DFT-r2SCAN gives Ir3Ga4 (R-3m) an elastic constant (C11) of 311 GPa, an elastic constant (C12) of 157 GPa, an elastic constant (C13) of 145 GPa, an elastic constant (C33) of 296 GPa, an elastic constant (C44) of 43.6 GPa and an elastic constant (C14) of -1.6 GPa.
HSE06 + spin-orbit coupling predicts that La₂N₂S (C2/c, No. 15) has a undoped conductivity over relaxation time (600 K) of 6.4e-05 ×10¹⁸ per Ω m s and a undoped conductivity over relaxation time (900 K) of 0.0079 ×10¹⁸ per Ω m s.
DFT-r2SCAN predicts that Cu5F8 (C2/m) (remark: has imaginary modes; without LO-TO splitting) has a highest zone-center phonon of 456 cm-1.
DFT-HSE06 predicts that NiIr₂F₉ (P321, No. 150) has a sizes of the largest moments within atomic spheres (Ni) of 1.77 μB and a sizes of the largest moments within atomic spheres (Ir) of 0.40 μB.
DFT-r2SCAN gives neutral hydrogen in an interstitial position in HfAg₃ (P4/nmm, No. 129) (32-atom supercell) a largest shift of a host atom of 0.227 Å.
HSE12 gives zinc at the iron position in FeCo₃PtNi₃ (R3̄m, No. 166) (1 of 4 replaced) a density of states within about 0.4 eV of the Fermi level of 0.232 states/eV per atom, a spin polarisation near the Fermi level of -25.01 %, a net spin moment of the cell of 45.62 μB and a largest spin moment on one atom of 3.429 μB.
r2SCAN+rVV10 gives Ca2LaPaS6 (R3) a calculated least direct gap with spin-orbit coupling of 2.15 eV.
HSE12 predicts that Y₄InAl (P6̄m2, No. 187) has a lowest optical phonon at the zone centre (negative if imaginary) of 72.49 cm⁻¹.
DFT-r2SCAN gives Pd4Sb (I4/m) a states at Fermi level with spin-orbit coupling of 0.47 per eV per atom.
DFT-r2SCAN predicts that La2Cr4Si3GeC2 (I4mm) has a formation energy of -0.43 eV/atom.
DFT-r2SCAN gives MoNi12Ga3 (P4/mmm) a mean Bader basin volume (Mo) of 12.6 Å³, a mean Bader basin volume (Ni) of 11.1 Å³ and a mean Bader basin volume (Ga) of 11.1 Å³.
DFT-r2SCAN predicts that CaTiNbIr2 (I-4m2) has a permittivity at 633 nm (ε1) of 5.3 and a permittivity at 633 nm (ε2) of 14.